Computed values

With DFT (r2SCAN), we obtain for tetragonal As2ClO4Y (space group P4212) a hole mass (in the ab plane) of 2.5 m_e and a hole mass (along c) of 3.4 m_e. With r²SCAN + SOC, we obtain for hole transport in monoclinic B6F2Li2O9 (space group Cc) (remark: The holes are so heavy that they may hop rather than move in bands, which the calculation assumes) a Seebeck coefficient at 300 K (doping 1e+18 per cm³) of 728 μV/K, a Seebeck coefficient at 300 K (doping 1e+19 per cm³) of 530 μV/K, a Seebeck coefficient at 300 K (doping 1e+20 per cm³) of 331 μV/K and a Seebeck coefficient at 300 K (doping 1e+21 per cm³) of 130 μV/K. Calculations on the (101) surface of Ag2HgGeSe4 (space group I-4) with r²SCAN+rVV10 yield a surface energy of 0.37 J/m2. With DFT (r2SCAN), we obtain for triclinic CeHf3O8 (space group P-1) (for T = 600 K) a lattice thermal conductivity (a) of 2.0 W/(m K), a lattice thermal conductivity (b) of 2.2 W/(m K) and a lattice thermal conductivity (c) of 2.0 W/(m K). Calculations on Ruddlesden–Popper La2Li2O10Ti3 with DFT (r2SCAN) yield a calculated band gap of 2.57 eV. Measurements on it find a band gap of 3.64 eV (powder). With r²SCAN+rVV10, we obtain for orthorhombic Mg2Se4Sn (space group Pnma) an electrons per atom (filled shells, Sn 5s) of 1.2, a band centre from the valence band top (filled shells, Sn 5s) of -7.87 eV, an electrons per atom (filled shells, Sn 5p) of 2.1, an electrons per atom (filled shells, Se 4p) of 4.9 and a band centre from the valence band top (filled shells, Se 4p) of -1.91 eV. Calculations on I-copper tungsten selenide (for T = 600 K) with r²SCAN+rVV10 yield a lattice thermal conductivity of 2.1 W/(m K), an isotopically pure lattice thermal conductivity of 2.1 W/(m K), a lattice thermal conductivity in 100 nm grains of 1.6 W/(m K), a lattice thermal diffusivity of 1.2 mm²/s, an isochoric heat capacity of 1.74 MJ/(m³ K) and a heat capacity weighted anharmonic linewidth percent of frequency of 3.1. With DFT (r2SCAN), we obtain for tetragonal N5Y4Zr (space group I4/m) a density of 6.13 g/cm³, an energy above competing phases of 9 meV/atom, a cohesive energy of 6.58 eV/atom and a states at Fermi level of 0.15 per eV per atom. With r²SCAN+rVV10, we obtain for a film of hexagonal Tl(0001) on rhombohedral LaSb5O12(10-11) (remark: this method failed a lab check: work of separation) a work of separation of 1.17 J/m². Calculations on monoclinic C12H22ClNO4 (space group P21) with r²SCAN+rVV10 yield an elastic constant (C44) of 9.9 GPa, an elastic constant (C55) of 6.7 GPa, an elastic constant (C66) of 8.6 GPa, an elastic constant (C15) of -0.2 GPa, an elastic constant (C25) of 0.5 GPa and an elastic constant (C35) of -1.7 GPa. With DFT (r2SCAN), we obtain for HfO2 with a W metal gate (remark: a learned potential made the glass; this method failed a lab check: effective work function on HfO₂) an effective work function of 3.90 eV. With r²SCAN+rVV10, we obtain for trigonal B12H18N2Na2 (space group P-3m1) a bulk over shear modulus of 2.84, a longitudinal sound speed of 4.58 km/s, a transverse sound speed of 2.24 km/s, a mean sound speed of 2.52 km/s, a Debye temperature of 359 K and a minimum lattice thermal conductivity of 1.2 W/(m K). Calculations on Hf7B6CN2 (space group Cmmm) with DFT (r2SCAN) yield a calculated band gap of 0.00 eV. Calculations on amorphous Ti59La41 oxide with r²SCAN+rVV10 (remark: a learned potential made the glass) yield a density of 5.022 g/cm³, a Young's modulus of 96.817 GPa, a mean coordination of the cations of 6.299, a mean bond length of 2.210 Å and a formation energy of -3.563 eV/atom. With PBEsol+DMFT, we obtain for orthorhombic Al3Co4Ge (space group Pmmm) a largest lasting moment of a d shell in the paramagnet of 0.295 μB, a largest instantaneous moment of a d shell of 1.345 μB and a mass enhancement of the quasiparticles of 1.557. Calculations on BeS (space group P-3m1) with hybrid DFT (HSE06) yield a calculated least direct gap of 5.74 eV and a calculated band gap with spin-orbit coupling of 4.53 eV. In experiments on BeS (F-43m), the band gap is 5.5 eV.